Calculated properties

| crystal | symmetry | method | result |
|---|---|---|---|
| tetragonal Hf3ZrO8 | P-42m | r²SCAN | volume of the conventional unit cell 133.0 Å³; number of formula units Z 1 |
| orthorhombic NaFeSe2 | Pna2_1 | r²SCAN | volume of the conventional unit cell 423.0 Å³; number of atoms in the cell 16 |
| hexagonal SrInSn | P6_3/mmc | MACE-MPA-0 (machine-learned potential) | volume of the conventional unit cell (Z = 4) 375.5 Å³ |
| monoclinic ZrSiO4 | P2_1/c | rigid-ion Morse (force field) | volume of the conventional unit cell (12 atoms) 125.5 Å³; volume per atom 10.46 Å³ |
| cubic KI | Fm-3m | r²SCAN+D4 | volume of the conventional unit cell (8 atoms) 351.0 Å³ |
| CdHg2Zn3S6 | Cm | PBE+D3 | volume of the conventional unit cell 537.9 Å³; number of atoms in the cell 24 |
| tetragonal Fe3CoS4 | I-42m | rVV10 | volume of the conventional unit cell 261.2 Å³; number of atoms in the cell 16 |
| AlGeTe | R-3m | r²SCAN+rVV10 | volume of the conventional unit cell (hexagonal axes, Z = 6) 506.0 Å³ |
| V25O32 | P1 | r²SCAN+U | volume of the conventional unit cell 595.6 Å³; number of formula units Z 1; volume per atom 10.45 Å³ |
| monoclinic GaAl3As2PSb | Cm | r²SCAN | volume of the conventional unit cell 379.8 Å³; number of formula units Z 2 |
| tetragonal La2Rh4Ge3Sb | P-4m2 | r²SCAN | volume of the conventional unit cell 193.5 Å³; number of formula units Z 1 |
| tetragonal K5Na3O4 | I-42m | HSE | volume of the conventional unit cell 450.5 Å³; number of formula units Z 2 |